{"compound": "monoclinic C6H12N2O4Sn", "space_group": "C2/c, monoclinic", "method": "rVV10", "volume of the conventional unit cell [Å³]": 950.9, "number of formula units Z": 4}
{"compound": "Li2LaGaSe4", "space_group": "I-42m", "method": "GGA-PBE", "conventional cell volume [Å³]": 371.8, "number of atoms in the cell": 16}
{"compound": "tetragonal Rh4Ni3Ge", "space_group": "I4/mmm, tetragonal", "method": "GGA-PBEsol", "conventional cell volume [Å³]": 198.7, "number of formula units Z": 2}
{"compound": "orthorhombic Ge2SSe", "space_group": "Pmc2_1, orthorhombic", "method": "rev-vdW-DF2", "unit cell volume [Å³]": 177.6, "number of formula units Z": 2}
{"compound": "tetragonal TiAlPt10P2", "space_group": "I4/mmm, tetragonal", "method": "GGA-PBEsol", "cell volume V (28 atoms) [Å³]": 416.2}
{"compound": "hexagonal Gd5Bi3", "space_group": "P6_3/mcm, hexagonal", "method": "r2SCAN+rVV10", "cell volume (Z = 2) [Å³]": 476.0}
{"compound": "tetragonal ScZrBi", "space_group": "I4/mmm, tetragonal", "method": "r2SCAN+rVV10", "volume of the unit cell (Z = 4) [Å³]": 287.6}
{"compound": "orthorhombic AuCu2GaTe4", "space_group": "Fmm2, orthorhombic", "method": "GGA-PBEsol", "volume of the unit cell [Å³]": 852.7, "number of formula units Z": 4}
{"compound": "fluorite-type cobalt disilicide", "space_group": "Fm-3m, cubic", "method": "GGA-PBEsol", "volume of the unit cell [Å³]": 149.9, "number of formula units Z": 4}
{"compound": "In3GaAs4", "space_group": "Amm2", "method": "LDA", "unit-cell volume [Å³]": 443.4, "number of formula units Z": 2, "volume per atom [Å³]": 27.71}
{"compound": "cubic PbVO3", "space_group": "Pm-3m", "method": "LDA+U", "unit cell volume (5 atoms) [Å³]": 56.48}
{"compound": "tetragonal Ca2ZrTiO6", "space_group": "I4/m, tetragonal", "method": "MACE-MPA-0 (machine-learned potential)", "unit cell volume [Å³]": 251.5, "number of formula units Z": 2}
{"compound": "orthorhombic Y3ZnC", "space_group": "Cmcm, orthorhombic", "method": "GGA-PBEsol", "unit cell volume [Å³]": 436.2, "number of atoms in the cell": 20}
{"compound": "BaSr2RuSb2O6", "space_group": "P3m1", "method": "GGA-PBEsol", "unit cell volume (12 atoms) [Å³]": 187.3, "volume per atom [Å³]": 15.61}
{"compound": "cubic LiRh2Sn", "space_group": "Fm-3m, cubic", "method": "GAM", "unit cell volume [Å³]": 241.0, "number of atoms in the cell": 16}
{"compound": "Sr4BrCl7", "space_group": "Pm", "method": "PET-OMAD-S+D3(BJ) (machine-learned potential)", "unit cell volume (12 atoms) [Å³]": 341.2}
{"compound": "orthorhombic La2TeS2", "space_group": "Fddd, orthorhombic", "method": "PET-OMat-S+D3(BJ) (machine-learned potential)", "volume of the conventional unit cell (Z = 16) [Å³]": 2691}
{"compound": "AcAu2", "space_group": "I4/mmm", "method": "r²SCAN", "cell volume (Z = 2) [Å³]": 157.2, "volume per atom [Å³]": 26.20}
{"compound": "tetragonal TaV3Pd4", "space_group": "I4mm, tetragonal", "method": "r²SCAN", "volume of the conventional unit cell (Z = 2) [Å³]": 236.0}
{"compound": "rhombohedral MoSeTe", "space_group": "R3m, rhombohedral", "method": "PBE+D3(BJ)", "cell volume V (hexagonal axes, Z = 3) [Å³]": 196.0}
{"compound": "tetragonal Zr4HfC2N3", "space_group": "I4/mmm, tetragonal", "method": "GGA-PBEsol", "conventional cell volume [Å³]": 241.7, "number of formula units Z": 2}
{"compound": "orthorhombic PbGe3Si", "space_group": "Imm2, orthorhombic", "method": "LDA", "unit cell volume [Å³]": 501.4, "number of atoms in the cell": 20}
{"compound": "Mg2Pb3", "space_group": "R-3m", "method": "HISS", "cell volume (hexagonal axes) [Å³]": 410.1, "number of atoms in the cell": 15}
{"compound": "orthorhombic Sc2Ni2Sn", "space_group": "Immm, orthorhombic", "method": "r²SCAN", "cell volume (10 atoms) [Å³]": 171.1}